Simulation summary

BeZn2SeTe2 (space group Imm2) by AM05 => unit cell volume (12 atoms) 289.7 Å³
Cs2H2FI3 (space group Fmm2) by ωB97X => unit cell volume (Z = 4) 1262 Å³
SnZr3Ba4O12 (space group P4/mmm) by r2SCAN meta-GGA => unit cell volume 293.7 Å³, number of atoms in the cell 20, volume per atom 14.68 Å³
AlNi5 (space group Cmmm) by r2SCAN meta-GGA => volume of the unit cell 129.7 Å³, number of formula units Z 2
TaLaBa2O6 (space group R-3) by vdW-DF2 => volume of the unit cell (hexagonal axes) 518.2 Å³, number of atoms in the cell 30
alpha-molybdic oxide (space group Pnma) by MACE-MPA-0 (machine-learned potential) (remark: doubtful) => cell volume 228.1 Å³, number of atoms in the cell 16, volume per atom 14.26 Å³
InCo2Sc6 (space group Immm) by r2SCAN meta-GGA => volume of the conventional unit cell 731.9 Å³, number of formula units Z 4
AlPtY2 (space group Amm2) by r2SCAN meta-GGA => volume of the conventional unit cell (Z = 2) 187.5 Å³